[LDA] AlAsGa4N4 (No. 119), 20 GPa: volume = 11.5 Å³ per atom